Simulation summary

At the r2SCAN level, Sr₂Mo₂O₅ (I4/mmm, #139) shows a unit cell volume of 978.5 Å³ and a number of atoms in the cell of 72.
At the r2SCAN level, Zr2(BO4)(PO4) (I-4) shows a unit cell volume (Z = 2) of 221.0 Å³.
According to r2SCAN, hexagonal lanthanum chloride has a unit cell volume of 214.8 Å³ and a number of formula units Z of 2.
At the r2SCAN level, YRhGa₄ (Pmma, #51) shows a unit cell volume (12 atoms) of 212.3 Å³.
According to r2SCAN+rVV10, NbAl₂C₃ (P2₁/c, #14) has a unit cell volume (24 atoms) of 280.1 Å³.
According to LDA, Al₄Sb₃N (P4̄3m, #215) has a unit cell volume of 180.0 Å³ and a number of formula units Z of 1.
At the PBE level, ordered W₀.₅Mo₀.₅O₃ (Amm2, #38) shows a unit cell volume of 231.6 Å³ and a number of atoms in the cell of 16.
At the BEEF-vdW level, Ag4Hg (Immm) shows a unit cell volume of 196.6 Å³, a number of atoms in the cell of 10 and a volume per atom of 19.66 Å³.
At the r2SCAN level, HfFe5 (F-43m) shows a unit cell volume of 319.8 Å³ and a number of atoms in the cell of 24.
According to PET-OMat-S (machine-learned potential), La₂PdCu₃ (Pmm2, #25) has a unit cell volume (6 atoms) of 128.1 Å³.
At the PBEsol level, TaNb₂C₃ (Immm, #71) shows a unit cell volume of 131.7 Å³ and a number of formula units Z of 2.
According to HSE06+D3, GaB₃N₂As₂ (Pmm2, #25) has a unit cell volume (8 atoms) of 118.9 Å³.
According to PBEsol, IrAl2 (Immm) has a unit cell volume (Z = 2) of 83.84 Å³ and a volume per atom of 13.97 Å³.
At the PBEsol level, β-sodium aluminate shows a unit cell volume (16 atoms) of 198.2 Å³.
At the PBE+U level, Cs₃FeF₆ (Fm3̄m, #225) shows a unit cell volume (Z = 4) of 890.4 Å³ and a volume per atom of 22.26 Å³.
According to SevenNet-0 (machine-learned potential), La₂Pt₂In (P4/mbm, #127) has a unit cell volume of 251.0 Å³ and a number of formula units Z of 2.